YbMn$_{4}$Al$_{8}$ (space group I4/mmm, no. 139) by DFT (r2SCAN) (remark: metallic, and in good metals electrons carry most of the heat) → ratio of bulk to shear moduli (K/G) 1.10, longitudinal sound velocity v$_{L}$ 6.26 km/s, shear wave velocity 4.01 km/s, average elastic wave velocity v$_{m}$ 4.40 km/s, θ$_{D}$ 526 K, minimum phonon thermal conductivity 1.3 W/m-K
davemaoite (CaSiO$_{3}$) (space group Pm$\bar{3}$m, no. 221) by DFT (r2SCAN) → ratio of bulk to shear moduli (K/G) 1.43, longitudinal sound velocity v$_{L}$ 10.6 km/s, shear wave velocity 6.35 km/s, average elastic wave velocity v$_{m}$ 7.02 km/s, θ$_{D}$ 1002 K, minimum phonon thermal conductivity 3.0 W/m-K; vs expt.: CaSiO3 (wollastonite, P-1): longitudinal speed of sound 7.48 km/s, transverse speed of sound 4.26 km/s, Debye temperature 594 K (from elastic constants)